DFT results

DFT-r2SCAN predicts that Nb₄PtS₈ in P6₃/mmc, no. 194 has a DOS at the Fermi level (SOC included) of 0.43 per eV per atom and a cohesive energy Ec including the spin-orbit interaction of 5.29 eV per atom.
DFT-r2SCAN predicts that CuPt₄Ba₂As₃ in P4̄m2, no. 115 has a DOS at the Fermi level (SOC included) of 0.46 per eV per atom.
DFT-r2SCAN gives HfPdAl2 in P4/mmm a DOS at the Fermi level (SOC included) of 0.27 per eV per atom.
DFT-r2SCAN predicts that Pt₁₁W₃ in Amm2, no. 38 has a DOS at the Fermi level (SOC included) of 0.67 per eV per atom and a cohesive energy Ec including the spin-orbit interaction of 5.90 eV per atom.
r2SCAN+rVV10 gives La4ScTe5 in I4/mmm a DOS at the Fermi level (SOC included) of 0.70 per eV per atom.
DFT-r2SCAN gives Mo₅WV₂Ta in Cmc2₁, no. 36 a DOS at the Fermi level (SOC included) of 0.50 per eV per atom.
DFT-r2SCAN predicts that Sc3TaFe8 in P3m1 has a DOS at the Fermi level (SOC included) of 0.33 per eV per atom and a cohesive energy Ec including the spin-orbit interaction of 4.84 eV per atom.
DFT-r2SCAN predicts that RhPdBi2 in P-3m1 has a DOS at the Fermi level (SOC included) of 0.58 per eV per atom.
DFT-r2SCAN predicts that Pt₂NiCr in I4/mmm, no. 139 has a DOS at the Fermi level (SOC included) of 0.95 per eV per atom and a cohesive energy Ec including the spin-orbit interaction of 4.88 eV per atom.
r2SCAN+rVV10 gives SnCuBaSe₃ in P2₁/m, no. 11 a DOS at the Fermi level (SOC included) of 0.49 per eV per atom.
DFT-r2SCAN gives ZnIr₂Y₂ in Immm, no. 71 a DOS at the Fermi level (SOC included) of 0.47 per eV per atom and a cohesive energy Ec including the spin-orbit interaction of 5.31 eV per atom.
r2SCAN+rVV10 gives Nb2WSe2S4 in Cm a DOS at the Fermi level (SOC included) of 0.59 per eV per atom.
DFT-r2SCAN gives In₂IrMg₆ in P6̄2m, no. 189 a DOS at the Fermi level (SOC included) of 0.31 per eV per atom.
DFT-r2SCAN gives MoWNb₆ in Amm2, no. 38 a DOS at the Fermi level (SOC included) of 1.03 per eV per atom.
DFT-r2SCAN gives Ag₃Pt₇ in Amm2, no. 38 a DOS at the Fermi level (SOC included) of 0.92 per eV per atom.
DFT-r2SCAN gives Hf₄MnN₅ in I4/m, no. 87 a DOS at the Fermi level (SOC included) of 0.19 per eV per atom and a cohesive energy Ec including the spin-orbit interaction of 6.80 eV per atom.